- monoclinic Ag2CuFeF7 (#15): hybrid DFT (HSE06) electronic contribution to the dielectric constant 2.70, refractive index (RI) 1.64, Δn 0.054, reflectance R (hν < E_g) 0.059, electronic polarizability α_e 12.7 Å³ per formula unit
- film of tetragonal WSi2(110) on B3 AlSb(111)B, coincidence cell 3: r2SCAN+rVV10 (remark: this method failed a lab check: work of separation) interfacial work of separation 1.89 J m-2
- ScZrS2 (R3m): DFT (r2SCAN) shear elastic modulus 63.3 GPa, modulus of elasticity in tension 162 GPa, Poisson's ratio (μ) 0.28, mass density 4.67 g cm⁻³, bulk modulus B 123 GPa, elastic anisotropy (universal index) 0.82
- cubic Ni2TiSn (#225): B3LYP total magnetic moment per atom 0.00 Bohr magnetons per atom
- trigonal NbSn3Se8 (#156): PBEsol+DMFT maximum long-time d-shell magnetic moment in the paramagnetic phase 0.332 μ_B, largest instantaneous d-shell magnetic moment 1.730 μ_B, ratio of the quasiparticle effective mass to the band mass 1.236
- tetragonal Al4C2SeS (#82), hole carriers: r2SCAN + SOC Seebeck coefficient S at T = 600 K and doping concentration 1e+18 cm⁻³ 723 uV/K, Seebeck coefficient S at T = 600 K and doping concentration 1e+19 cm⁻³ 525 uV/K, Seebeck coefficient S at T = 600 K and doping concentration 1e+20 cm⁻³ 331 uV/K, Seebeck coefficient S at T = 600 K and doping concentration 1e+21 cm⁻³ 160 uV/K
- c-BN(110) contacted by Al: DFT (r2SCAN) energy per unit interface area 2.62 J m-2
- rhombohedral Ba2Mg3In (#166): AM05 density of states N(E) averaged over approximately E_F ± 0.2 eV 0.835 states/eV per atom
- Hf5Co2Sb (Fmmm), Sc substituting for Hf (3-fold site), 1 in 20: hybrid DFT (HSE06) (remark: doubtful: it includes the strain energy of another functional's geometry) energy of substitution -0.13 eV
- YCo2SiAs (I4mm), on the lattice of YCo2SiP: hybrid DFT (HSE06) total magnetic moment per atom 0.31 Bohr magnetons per atom
- monoclinic Na3Mg2NpSe6 (#12): DFT (r2SCAN) formation energy from the elements -1.43 eV per atom
- cubic MnRhIrGa (#216): DFT (r2SCAN) unsigned on-site spin magnetic moment (Mn, w/ SOC) 3.81 μ_B, unsigned on-site spin magnetic moment (Rh, w/ SOC) 0.19 μ_B
- orthorhombic WRh (#51): hybrid DFT (HSE06) (remark: doubtful: it includes the strain energy of another functional's geometry) formation energy from the elements -0.19 eV per atom
- cubic MnCoRuAl (#216): r2SCAN + SOC Ru orbital magnetic moment (spin quantization axis along [1 −1 1]) -0.021 μ_B, Ru orbital magnetic moment (spin quantization axis along [110]) -0.001 μ_B
- B1 strontium sulfide, +0.8% [111] uniaxial strain: DD-r2SCANH computed band gap 4.15 eV; vs measured: unstrained SrS (rock salt, Fm-3m): band gap 4.3 eV (indirect)
- moncheite (platinum ditelluride), (0001) biaxial strain, ε_∥ = -2.4%, ε_⊥ = 0: rev-vdW-DF2 lowest ω_opt(Γ) (< 0 if imaginary) 111.6 cm-1
- rhombohedral BeHg3S2Te2 (#160): HISS volume 26.7 Å3/atom
- cubic CaEuFeNbO6 (#216): r2SCAN+U density of states at the Fermi energy 0.14 per eV per atom
- orthorhombic cesium lead bromide (CsPbBr3) (#63), +2% [100] uniaxial strain: hybrid DFT (HSE06) a-axis lattice constant 4.624 Å, lattice parameter b 15.18 Å, unit-cell edge length c 11.46 Å, mass density 4.787 g cm⁻³, average nearest-neighbor distance 3.167 Å, minimum first-shell distance around Pb 3.016 Å; vs measured: unstrained CsPbBr3 (orthorhombic, Pnma): density 4.86 g/cm³
- wurtzite beryllium selenide: r2SCAN+rVV10 compression modulus 81 GPa; vs measured: BeSe (F-43m): bulk modulus 92.2 GPa
- rhombohedral Co2CrTi3(PO4)6 (#146): r2SCAN+U elastic modulus c11 252 GPa, elastic modulus c12 116 GPa, elastic modulus c13 93.6 GPa, elastic modulus c33 205 GPa, elastic modulus c44 55.1 GPa, elastic modulus c14 -3.6 GPa
- tetragonal KLiIn2Se4 (#82): DFT (r2SCAN) formation energy from the elements -1.01 eV per atom
- K2Au3 (Immm): DFT (r2SCAN) plasma frequency 4.20 eV, v_F,rms 9.53 ×10⁵ m/s, ρ·λ 27.6 ×10⁻¹⁶ Ω m², ħω_p,min 2.44 eV, Drude plasma energy (maximum over directions) 5.00 eV, ρ_0λ along the best axis 21.2 ×10⁻¹⁶ Ω m²
- monoclinic Ba8Rh2F (#12): r2SCAN+rVV10 n(Ba 5p) per atom summed over filled states 6.0, band center ε_5p − E_F of occupied Ba states -14.23 eV, n(Rh 4d) per atom summed over filled states 9.1, band center ε_4d − E_F of occupied Rh states -1.89 eV, n(F 2p) per atom summed over filled states 5.7, band center ε_2p − E_F of occupied F states -6.55 eV